Simulation summary

According to r2SCAN, Co3PtAl4 (P4/mmm) has an average atomic basin volume of platinum from Bader analysis of 22.4 Å³, an average atomic basin volume of cobalt from Bader analysis of 18.1 Å³ and an average atomic basin volume of aluminum from Bader analysis of 5.2 Å³.

According to r2SCAN, HfMnRu₂ (Fm3̄m) has a nearest-neighbour bond length d(Hf–Ru) of 2.71 Å and a nearest-neighbour bond length d(Mn–Ru) of 2.71 Å.

At the PBEsol level, copper aluminum ditelluride (CuAlTe₂) (R3̄m) shows a volume of 21.7 Å3/atom.

At the r2SCAN level, Sr₂Ru₅Ga₉ (I4/mmm) shows an E_f of -0.39 eV atom⁻¹.

At the r2SCAN+rVV10 level, ordered MgTe₀.₂₅Se₀.₇₅ (R3m) (at a temperature of 300 K) shows a median heat-carrier MFP of 66 nm, a thermal-conductivity-weighted median phonon group velocity of 2.2 km/s and a median lifetime of heat-carrying phonons of 29 ps.

At the LDA level, SrYCd₄ (I4̄m2) shows a volume of 26.2 Å3/atom.

According to r2SCAN, ordered InAs₀.₇₅Sb₀.₂₅ (P3m1) (remark: doubtful; metallic, and in good metals electrons carry most of the heat; the lattice part leaves out scattering by electrons, so may be too high) has a phonon thermal conductivity along the c-axis at 300 K of 11.55 W m⁻¹ K⁻¹.

According to the Boltzmann equation for a metal (on r2SCAN's electron-phonon coupling, with PBEsol's spin-orbit correction), Zr2CSb (P63/mmc) has an electron mean free path λ at 300 K (r2SCAN, with any SOC correction) of 4.9 nm, a resistivity due to phonon scattering at 300 K, calculated with the r2SCAN functional and any correction for spin-orbit interaction of 28.17 μΩ cm, a r2SCAN resistivity of a square wire of width 8 nm at 300 K, including any spin-orbit correction of 37.6 μΩ cm, a Drude transport lifetime τtr at T = 300 K of 7.57 fs, a ratio of worst-direction to best-direction resistivity in r2SCAN, after any SOC correction of 1.46 and a r2SCAN electron-phonon resistivity at 300 K in the lowest-resistivity direction, including any SOC correction of 25.20 μΩ cm.

At the r2SCAN level, Sr₃Cu₂O₄Cl₂ (I4/mmm) shows a conduction-band effective mass of 0.96 m_e.

According to r2SCAN with HSE06 band edges, the Zr_Bi defect in BiSnSbO₆ (P312) (under the most favorable growth conditions for the defect) has a formation energy (charge +1, Fermi level at VBM) of -0.67 eV and a formation energy (charge -1, Fermi level at VBM) of 5.10 eV.

According to PBEsol, NbPt₃ (Pm3̄m) has a stiffness matrix element C44 of 98.12 GPa, a Poisson's ratio (Voigt–Reuss–Hill average) of 0.355, a longitudinal sound velocity vl (polycrystalline) of 4.671 km/s, an isotropic aggregate VS of 2.216 km/s and a θD^el of 298.2 K.

At the r2SCAN with HSE06 band edges level, the Sm_Th defect in thorium oxyselenide (ThOSe) (P4/nmm) (remark: 4f levels left out) shows a (0/1−) level relative to the valence band maximum of 0.01 eV and a (0/1−) level's depth below the conduction band minimum of 1.60 eV.

According to r2SCAN+rVV10, an Au (111)/hexagonal MoS₂ (0001) stack (remark: this method failed a lab check: work of separation) has a work of separation of 0.611 J m⁻².

At the r2SCAN+rVV10 level, ordered InAs₀.₅P₀.₅ (I4̄2d) shows a conduction-band effective mass of 0.05 m_e.

According to r2SCAN, MgNbF₆ (C2/m) (remark: without LO-TO splitting) has a top zone-centre optical mode of 657 cm^-1.

At the r2SCAN level, a Be₂ZnSe₃(0 1 0) slab (Cc) (16.9 Å thick film) shows an E_vac − E_VBM of 6.08 eV.